We ran PBEsol on ordered Cd0.5Zn0.5SiSb0.5P1.5 (P1, #1) (P = 8 GPa) and found that its atomic volume is 19.9 Å³ per atom.

We ran r²SCAN+rVV10 on GaBr (Cmcm) and found that its atomic volume is 26.4 Å³ per atom.

When CaCo4P2 (P42/mnm) is calculated with r2SCAN, the atomic volume is 12.6 Å³ per atom.

When Rb2KTlF6 (C2/m, #12) is calculated with r2SCAN, the atomic volume is 19.6 Å³ per atom.